Computed values

Formula, Space group, Case, Theory, Remark, Result
MgRh2Pt8, C2/m, -, r2SCAN, -, partial DOS of Rh 4d states at EF per eV and Rh atom 1.94; partial DOS of Pt 5d states at EF per eV and Pt atom 1.13
nickel(001)/zirconia(−111) (baddeleyite type), -, -, r2SCAN+rVV10, -, interfacial distance 1.48 angstrom
AsOCl, P2_1/c, -, r2SCAN+rVV10, -, m* of holes at 2° from the c-axis 0.40 m0; mh* (∥ b) 1.4 m0; hole eff. mass (2° from bc-plane normal) 4.9 m0
Sc2(SO4)3, R-3c, -, r2SCAN, -, ab-plane hole mass 2.9 m0; effective mass of holes in the c direction 7.4 m0
Sc2Pd5Al, Pbam, -, r2SCAN, -, magnitude of e²qQ/h at the Al site 5.40 MHz; highest ν_NQR(Al) 1.49 MHz
F-43m CuBr(110) on F-43m InP(110), -, -, r2SCAN+rVV10 with HSE06 band edges, not checked against measurements, band offset VBM(film) − VBM(substrate) -0.05 eV; band offset CBM(film) − CBM(substrate) 0.76 eV
Cu2Ga2Te3Se, C2, -, r2SCAN with spin–orbit coupling, "The undoped crystal's own electrons and holes change the coefficient by 10 μV/K or more up to 10¹⁹ per cm³ at 900 K, and the second set's often at heavier doping and lower temperature too. Those values hang on the gap, and on giving electrons and holes the same relaxation time. r2SCAN usually makes a gap too narrow. HSE06 gives these bands a gap of 1.19 eV", 300 K intrinsic carrier concentration 3e+13 per cm³; 600 K intrinsic carrier concentration 3.9e+16 per cm³; 900 K intrinsic carrier concentration 7.3e+17 per cm³
Ti2Ni4GaAl, P4/mmm, -, r2SCAN, -, unscreened intraband plasma energy 4.09 eV; ħω of the lowest plasmon 16.12 eV; absorptance averaged over the solar spectrum in the opaque limit 48 %; VLT (10 nm film) 21 %; hyperbolic bandwidth 0.00 eV; average imaginary part of the interband relative permittivity (800–2500 nm) 25
BaSrAu3Al4As, Pmm2, -, LDA, -, average volume per atom 21.0 Å^3/atom
Ho2Co12Si7, P-6, -, r2SCAN, 4f moments left out, maximum on-site magnetic moment 1.19 μ_B; saturation magnetisation μ_0M_s 0.00 T; spin polarization ratio at the Fermi energy (absolute value) 0.00 %; energy advantage of parallel spin alignment over the best alternative arrangement -6 meV per magnetic atom
FrLuTe2, P63/mmc, -, PBEsol, -, static k value 13.8
KPrPdO3, C2/m, p-type transport, HSE06, -, Seebeck coefficient α for a doping density of 1e+18/cm³ at 300 K 751 μV K⁻¹; Seebeck coefficient α for a doping density of 1e+19/cm³ at 300 K 552 μV K⁻¹; Seebeck coefficient α for a doping density of 1e+20/cm³ at 300 K 354 μV K⁻¹; Seebeck coefficient α for a doping density of 1e+21/cm³ at 300 K 152 μV K⁻¹
CsLi2AcSb2, P-3m1, -, r2SCAN+rVV10, -, electric field gradient (EFG) Vzz at cesium nuclei -9.60 ×10²¹ V/m²; EFG asymmetry parameter η at the Cs site 0.00; magnitude of e²qQ/h at the Cs site 0.796 MHz; highest ν_NQR(Cs) 0.171 MHz; electric field gradient (EFG) Vzz at lithium nuclei 0.27 ×10²¹ V/m²; EFG asymmetry parameter η at the Li site 0.00
Cs3SnF7, P4/mbm, -, HSE06, -, calculated E_gap 5.88 eV
Na5WO4N, Cmc21, -, r2SCAN, -, hole effective mass along the a axis 8.9 m0; effective mass of holes in the c direction 13 m0; mh* (∥ b) 40 m0
Fr2PbF4, I4/mmm, -, r2SCAN, -, E_f -2.70 eV/atom
Rb2NpS4, I4/mmm, -, r2SCAN+rVV10 shifted to the HSE06 gap, -, "static refractive index n(0) 2.73; optical permittivity ε_opt 7.44; real part of the complex refractive index at 589 nm 2.08; Δn (long-wavelength limit) 0.291; birefringence Δn at 589 nm 0.873; E_onset (direct absorption, α = 1/μm) 1.24 eV"
Ti6CrGa5, Immm, -, r2SCAN, -, net spin moment 0.14 μB/atom
BaSrIrO4, I4mm, -, r2SCAN, -, interband ε2 at 3 eV 2.0; interband ε2 at 5 eV 2.3
BaBi2B4O10, P21/c, "B vacancy, site 4e at 0.2 0.13 0.66", r2SCAN with HSE06 band edges, further charges may be stable, (3−/−) charge transition level above the VBM 2.15 eV; (3−/−) charge transition level below the CBM 2.55 eV
Zr2Ti2BiAs, I4mm, -, r2SCAN, -, crystallographic density Dx 7.88 g/cm^3
Sc3Pd12Sn, P4/mmm, -, r2SCAN, -, intensity reflection coefficient at 450 nm 67 %; intensity reflection coefficient at 550 nm 58 %; intensity reflection coefficient at 633 nm 52 %; intensity reflection coefficient at 650 nm 52 %
Ga2AlAsSe2S, Cm, -, r2SCAN+rVV10, -, calculated E_gap 0.66 eV
C16H13FN2O6, P21, -, r2SCAN with spin–orbit coupling, -, valence-band spin splitting 0.00 meV; energy separation of the spin-split conduction bands 0.00 meV
film of hexagonal cadmium sulfide (11-20) on cubic Li2AgSb(110), -, -, r2SCAN+rVV10, -, work of interfacial separation 0.61 J m-2; smallest cross-interface atomic separation 2.27 angstrom; interface dipole barrier 0.94 eV
AgScPaS4, Imma, -, r2SCAN, -, effective electron mass in the b direction 0.44 m0; electron m* (∥ a) 0.52 m0; electron mass parallel to the c-axis 0.63 m0
ordered KSb0.5As0.5, P2_1/c, -, HSE06, -, calculated Eg (direct) 1.28 eV
LaZnPS, R-3m, "(11-20)-oriented surface, 6.5 Å thick layer", r2SCAN, -, calculated minimum direct band gap 1.518 eV
Ag2CuIn, P4/mmm, -, SCAN, -, average volume per atom 16.7 Å^3/atom
Cu2IBr4, P1, -, r2SCAN+rVV10, -, E_f -0.25 eV/atom
Zr3O, P6_322, "(0001)-oriented surface, terminated by 3 Zr over O", r2SCAN, -, E_vac − EF 4.30 eV
Ca3Sc2HfAs6, C2/m, -, r2SCAN, -, real part of the relative permittivity at 633 nm 3.6; imaginary permittivity ε″ at 633 nm 9.8